First-principles data

At the r2SCAN+rVV10 level, 2L-NiS shows a kn of 109.5 GPa/nm, a shear stiffness Ks of 19.0 GPa/nm and a vertical distance between the layers' facing surface atoms of 2.807 Å. According to r2SCAN+rVV10, orthorhombic As5 Ru1 Si2 Sn1 (#61) has a density of 5.71 g cm⁻³, an energy above the lowest-energy combination of other phases of 90 meV per atom and an atomization energy per atom of 4.04 eV atom⁻¹. At the revTPSS level, orthorhombic Ni4 Pr3 Si4 (#71) (remark: 4f moments left out) shows a net spin moment of 0.00 μB per atom. According to DFT (r2SCAN), monoclinic Mg3 Mn2 O18 Pt4 Sr3 (#12) (temperature: 300) has a four-phonon contribution to the total scattering rate of heat-carrying phonons at 300 K (BTE, r2SCAN) of 5.3 % and a κ-weighted median phonon MFP (r2SCAN, BTE, 300 K) of 34.0 nm. According to HSE06 with spin–orbit coupling, electron transport in orthorhombic Ga2 O4 Sn1 (#40) has a peak τ-scaled power factor σS²/τ at 300 K of 17 ×10¹⁰ W/(m K² s), a peak τ-scaled power factor σS²/τ at 600 K of 38 ×10¹⁰ W/(m K² s) and a peak τ-scaled power factor σS²/τ at 900 K of 49 ×10¹⁰ W/(m K² s). According to r2SCAN with spin–orbit coupling, ZrCrP (P4/nmm) has a MAE/V of 0.36 MJ/m³ and a magnetic anisotropy energy (MAE) of 0.10 meV per magnetic atom. According to DFT (r2SCAN), tetragonal Au2 Ba1 Ge2 (#139) has a R at λ = 450 nm of 53 %, a R at λ = 550 nm of 55 %, a R at λ = 633 nm of 59 % and a R at λ = 650 nm of 60 %. At the hybrid DFT (HSE06) level, trigonal Bi1 F6 Hg1 Li1 (#163) shows a calculated Eg^dir of 4.77 eV, a bandgap calculated with spin–orbit coupling (SOC) of 4.07 eV and a calculated direct gap Eg,dir with spin-orbit coupling included of 4.51 eV. At the DFT (r2SCAN) level, rhombohedral Ag1 Au3 Sn3 (#148) shows a 11 component of the elastic stiffness tensor in Voigt notation of 95.7 GPa, a 12 component of the elastic stiffness tensor in Voigt notation of 67.9 GPa, a 13 component of the elastic stiffness tensor in Voigt notation of 40.1 GPa, a 33 component of the elastic stiffness tensor in Voigt notation of 102 GPa, a 44 component of the elastic stiffness tensor in Voigt notation of 8.6 GPa and a 14 component of the elastic stiffness tensor in Voigt notation of -0.3 GPa. According to DFT (r2SCAN), KRuO4 (I41/a) has a formation enthalpy of -1.23 eV atom⁻¹. According to AM05, trigonal Hg2 Se1 Te2 Zn1 (#156) (under an applied pressure of 6 GPa) (remark: doubtful) has an absorption index k at 589 nm of 1.226. At the DFT (r2SCAN) level, tetragonal Co1 Rh1 Si2 Y1 (#119) shows a R at λ = 450 nm of 42 %, a R at λ = 550 nm of 43 %, a R at λ = 633 nm of 51 % and a R at λ = 650 nm of 54 %.